Calculated properties

| Formula | Symmetry | Method | Result |
|---|---|---|---|
| tetragonal Cs5FeO4 | I-4, tetragonal | DFT-PBE | cell volume 680.8 Å³; number of atoms in the cell 20 |
| monoclinic Al3GaSe6 | Cm, monoclinic | hybrid DFT (HSE06) | cell volume 560.1 Å³; number of formula units Z 2; volume per atom 28.01 Å³ |
| rhombohedral TaNbHf3Mn | R3m, rhombohedral | DFT-PBE | cell volume (hexagonal axes) 345.3 Å³; number of formula units Z 3 |
| monoclinic GaAlBP3 | Cm, monoclinic | DFT-PBEsol | cell volume (12 atoms) 204.3 Å³ |
| trigonal ordered WS1.75Se0.25 | P3m1, trigonal | PBE+D3(BJ) | cell volume 212.2 Å³; number of atoms in the cell 12; volume per atom 17.68 Å³ |
| trigonal Mg2Rh | P-3m1, trigonal | AM05 | cell volume 97.50 Å³; number of atoms in the cell 6 |
| Ti2AgNiAl2 | P-6m2 | DFT (LDA) | cell volume (6 atoms) 86.22 Å³ |
| ZnS | P6422 | DFT-PBEsol | cell volume 104.0 Å³; number of formula units Z 3; volume per atom 17.33 Å³ |